First-principles data

r2SCAN meta-GGA predicts that Er₂Au₂In in P4/mbm has a DOS at the Fermi level of 0.55 per eV per atom.
DFT-LDA predicts that NaAgF₆ in R-3m (pressurized to 1.5 GPa) has a lowest zone-centre optic mode frequency (negative when imaginary) of -88.38 cm-1.
r2SCAN meta-GGA predicts that Sc₆C₃S₂ in C2/m has an elastic stiffness C44 of 76.0 GPa, an elastic stiffness C55 of 79.4 GPa, an elastic stiffness C66 of 85.0 GPa, an elastic stiffness C15 of -8.7 GPa, an elastic stiffness C25 of 10.0 GPa and an elastic stiffness C35 of 0.3 GPa.
r2SCAN meta-GGA predicts that Ti₆VSb in Amm2 has a magnitude of the V spin magnetic moment with spin-orbit coupling of 2.05 μ_B.
r2SCAN meta-GGA predicts that VGe₂W₃ in P4/mmm has a density of states within about 0.2 eV of the Fermi energy of 0.573 states/eV per atom.
HSE06 hybrid DFT gives KPtIO₆ in P312 a calculated minimum direct band gap of 3.93 eV, a calculated band gap including spin-orbit coupling of 3.69 eV and a calculated lowest direct energy gap with spin–orbit effects of 3.69 eV.
r2SCAN meta-GGA predicts that Ca₃AlP₃ in Pnma (remark: without LO-TO splitting) has a highest-frequency Γ mode without LO–TO splitting of 408 cm-1.
r²SCAN+rVV10 predicts that NaYCd2Te2Se2 in R-3m has a net magnetization of 0.00 μB per atom.
r²SCAN+rVV10 predicts that Bi₂O₂BrCl in P4mm has a formation enthalpy of -1.40 eV per atom.
r²SCAN shifted to the HSE06 gap predicts that Ca₂YPaN₄ in P2/m has a calculated absorption onset relative to the band gap of 0.21 eV, an E_onset (direct absorption, α = 10/μm) of 2.96 eV, a direct absorption coefficient at 589 nm of 0.00 per μm and an ideal PCE at 0.5 μm absorber thickness (direct transitions only) of 13.2 %.
rVV10 predicts that AlB2-type HfB2 in P6/mmm has a lowest zone-centre optic mode frequency (negative when imaginary) of 432.8 cm-1.
r2SCAN meta-GGA gives Mg3WO6 in R-3 a frequency of the strongest IR mode of 614 cm-1, an intensity of the strongest IR band of 2233 km/mol, a summed IR intensity ΣI_IR of 9576 km/mol and a max. polar LO freq. of 818 cm-1.
r2SCAN meta-GGA gives Y₂Pd₃Ga₄Al in P-4m2 a DOS at the Fermi level of 0.51 per eV per atom.
r²SCAN+U gives Sr₃CeTi₄O₁₂ in Pm an average volume per atom of 12.0 Å3/atom.
r²SCAN+rVV10 predicts that InSeF in C2/m (remark: without LO-TO splitting) has a highest-frequency Γ mode without LO–TO splitting of 379 cm-1.
r²SCAN+rVV10 gives Ag(111) on Ta-ended TaN(10−11) (tungsten carbide structure) a work of separation W_sep of 2.95 J/m², an adhesion energy Wad (capped at twice the metal's surface energy) of 2.48 J/m², a contact angle θ of 0 degrees and an interfacial separation of 2.46 Å.
r²SCAN+D3(BJ) predicts that Al4Te2SeS in R3m has a B0 of 28 GPa.
r²SCAN+rVV10 predicts that Pb replacing Sn (PbSn) (site 2 of 3) in CaNb₆Sn₆ in P6/mmm (1 out of 18) has a density of states within about 0.4 eV of the Fermi energy of 0.469 states/eV per atom.
optB88-vdW predicts that Sr₆Te₄SSe in C2/m (remark: doubtful: it includes the strain energy of another functional's geometry) has a formation enthalpy of -1.98 eV per atom.
HSE06, intrinsic part, bands filled at 300 K predicts that ThBiSb in I4/mmm has a spin Hall conductivity (HSE06) of 59 ħ/e S/cm and a HSE06 spin Hall conductivity with spin polarization parallel to the spin current of 459 ħ/e S/cm.
r2SCAN meta-GGA gives the (10-10) surface of D019 WCo3 in P63/mmc (ending in 2 Co over WCo) a surface energy of 2.71 J/m².
r²SCAN+rVV10 with HSE06 band edges gives Cmcm CrB(010) on P-4m2 InGaP2(100) [zincblende (110)] (remark: this method failed a lab check: a barrier's change between two metals on one substrate) an electron injection barrier of 0.833 eV and a hole injection barrier of 0.948 eV.
r2SCAN meta-GGA predicts that PuMg₂CrH₈ in P-3m1 has an average volume per atom of 9.0 Å3/atom.
r2SCAN meta-GGA gives CsHgInF₆ in P312 a lowest zone-centre optic mode frequency (negative when imaginary) of 44.89 cm-1, a mean clamped-ion dielectric constant of 2.126, an orientationally averaged refractive index in the long-wavelength limit of 1.458 and a birefringence (ne − no) of -0.073.